Simulation summary

Calculations on ZnAuAg14 (Amm2) with r2SCAN yield a unit cell volume of 547.5 Å³ and a number of atoms in the cell of 32.
Calculations on Sn3Mg3Se4Te2 (C2/m) with r2SCAN yield a unit cell volume (Z = 2) of 627.0 Å³.
Calculations on Ga18InLa5Ca6O6S36 (P1) with HSE06 yield a unit cell volume (Z = 1) of 1575 Å³.
Calculations on SnCdSr (P-62m) with r2SCAN yield a unit cell volume (9 atoms) of 263.1 Å³ and a volume per atom of 29.23 Å³.